Computed values

- C2 Cu1 N7 Sr6 (space group No. 14): r2SCAN with spin–orbit coupling (remark: The undoped crystal's own electrons and holes change the coefficient by 10 μV/K or more up to 10¹⁸ per cm³ at 900 K, and the second set's often at heavier doping and lower temperature too. Those values hang on the gap, and on giving electrons and holes the same relaxation time. r2SCAN usually makes a gap too narrow. HSE06 gives these bands a gap of 2.31 eV; The holes are so heavy that they may hop rather than move in bands, which the calculation assumes) intrinsic carrier concentration at 900 K 6.2e+16 cm^-3
- As6 Ra1 Sr1 (space group No. 8): r2SCAN+rVV10 R at λ = 450 nm 38 %, R at λ = 550 nm 40 %, R at λ = 633 nm 36 %, R at λ = 650 nm 36 %
- Hf2 Sc1 Zr5 (space group No. 139): r²SCAN Sc 3d contribution to N(E$_F$) in states per eV per Sc atom 0.81, Hf 5d contribution to N(E$_F$) in states per eV per Hf atom 1.18, Zr 4d contribution to N(E$_F$) in states per eV per Zr atom 1.28
- orthorhombic LaTaO$_4$, -2.4% biaxial strain in the (010) plane: r²SCAN strain energy per atom 20.25 meV atom⁻¹, mean in-plane stress (negative in compression) -10.14 GPa